| Crystal | Space group | Functional | Result |
|---|---|---|---|
| BaCaNCl | R3m | DFT (PBE) | unit cell volume (hexagonal axes, Z = 3) 280.6 Å³; volume per atom 23.39 Å³ |
| C9H15NO4 | P-1 | r2SCAN+rVV10 | unit cell volume 464.0 Å³; number of atoms in the cell 58 |
| CdMgTe2 | P3m1 | DFT (PBE) | unit cell volume 140.8 Å³; number of atoms in the cell 4 |
| Cd3MgS3Se | P3m1 | DFT (PBEsol) | unit cell volume 199.5 Å³; number of atoms in the cell 8 |
| Hg5Se2Te3 | I-4m2 | DFT-LDA | unit cell volume (20 atoms) 631.4 Å³ |
| Bi2O2Se | I4/mmm | optB88-vdW | unit cell volume (Z = 2) 196.4 Å³ |
| Ba3SrPt3 | R-3 | DFT (PBEsol) | unit cell volume (hexagonal axes) 1360 Å³; number of atoms in the cell 42 |
| Sr2MnAs2 | Cmc21 | r2SCAN+rVV10 | unit cell volume 550.4 Å³; number of formula units Z 4; volume per atom 27.52 Å³ |
| Sc2Co21B6 | Fm-3m | DFT (r2SCAN) | unit cell volume (116 atoms) 1166 Å³; volume per atom 10.05 Å³ |
| LiCuZnAl2Se2S3 | C2221 | hybrid DFT (HSE06) | unit cell volume (40 atoms) 820.4 Å³; volume per atom 20.51 Å³ |
| FeNb4Se8 | P63/mmc | r2SCAN+rVV10 | unit cell volume (Z = 2) 529.4 Å³ |
| CoNi4Si10 | Immm | MACE-MPA-0 (machine-learned potential) | unit cell volume 399.7 Å³; number of formula units Z 2 |